Compound	Space group	Functional	Remark	Bulk bandgap retention at the surface with a semilocal functional [%]
CdAl2Te4	I-42m	derived from a search for surface states (r2SCAN)	may differ on a face or cut of like energy	96
ordered GaAs0.25P0.75	P-43m	derived from a search for surface states (r2SCAN)	-	79